compound, space group, case, experiment, method, remark, result
ScWN3, P21/m, -, -, r²SCAN, -, theoretical minimum vertical band gap 1.436 eV
MnInGaF6 (2-1-14), "P312, no. 149", F termination above MnInGaF4, -, r2SCAN+U, -, surface energy per unit area 0.25 J/m^2
t-tellurium, -, lattice parameters and atomic positions from r2SCAN+rVV10, band gap = 0.33 eV (0 K), CAM-B3LYP, -, theoretical Eg 2.87 eV
Na2AgYF6, P21/c, -, -, r2SCAN shifted to the HSE06 gap, -, refractive index for 589 nm light polarised parallel to the b-axis 1.46; refractive index at 589 nm approximately along c* 1.46; refractive index at 589 nm for light polarized at 3° to a 1.47
CoIr3, Cmmm, -, -, HSE, -, theoretical Eg 0.00 eV
Cu2FeGaO4, "P-3m1, no. 164", -, -, r2SCAN+U, -, ΔE_hull 9 meV atom⁻¹; mass density 5.90 g/cc
CsAtF2, "R-3m, no. 166", -, -, r²SCAN, -, me* (DOS) 0.92 m_0; effective density of states for electrons at T = 300 K 2.2e+19 cm^-3; gap to the next-higher conduction band 2.46 eV; mh* 3.1 m_0; effective hole mass for density of states calculations 6.2 m_0; valence band effective density of states Nv at 300 K 3.8e+20 cm^-3
PbB2SeS3, "C2, no. 5", -, -, r²SCAN, -, static dielectric constant ε0 29.4
Cs2CuF4, "Cmce, no. 64", -, -, r2SCAN+U, -, ΔE_hull 0.0 meV atom⁻¹; mass density 4.95 g/cc
CsCN (caesium cyanide), "R3m, no. 160", -, -, HSE, -, photon energy at which the absorption coefficient reaches 10 μm⁻¹ 7.359 eV; reflectance R at λ = 589 nm 5.033 %; refractive index n (λ = 589 nm) 1.579; extinction coefficient at 589 nm 0.000; refractive index n (λ = 193 nm) 1.803; extinction coefficient at 193 nm 0.000
C6H6CdN4O4, "P-1, no. 2", -, -, r2SCAN+rVV10, -, minimum cadmium–oxygen bond distance d_min 2.25 Å; minimum cadmium–nitrogen bond distance d_min 2.26 Å
a-HfO2 with a crystalline W3Pb metal gate, -, -, -, r2SCAN with HSE06 band edges, a learned potential made the glass; doubtful, Schottky barrier to the valence band 4.029 eV
Ruddlesden–Popper NaLaTiO4, -, -, -, r²SCAN, -, dE_g/dP 24.7 meV/GPa; theoretical band-gap deformation potential dE_g/d ln V -3.02 eV; theoretical slope of the minimum direct gap vs. ln(V/V0) -3.20 eV; bulk modulus (K) 122 GPa
ZrRh2IrB, "P4/mmm, no. 123", -, -, r²SCAN, -, Vzz(Zr) 1.81 ×10²¹ V/m²; (Vxx − Vyy)/Vzz at the Zr site 0.00; magnitude of e²qQ/h at the Zr site 7.71 MHz; highest zero-field quadrupole resonance frequency of the Zr nuclei 2.31 MHz; Vzz(Rh) -2.92 ×10²¹ V/m²
Hf3SnO8, "P-1, no. 2", "partner: Al(111), face: (1 0 0)", -, r2SCAN+rVV10 with HSE06's edges, -, "electron Schottky barrier at the Al(111) contact from r2SCAN+rVV10 with HSE06 band edges 1.05 eV; p-type Schottky barrier height with Al(111) (r2SCAN+rVV10, HSE06 band edges) 3.98 eV"
LiBa2CuSb2, "P-6m2, no. 187", -, -, GW (G0W0 from HSE06), -, theoretical minimum vertical band gap 1.201 eV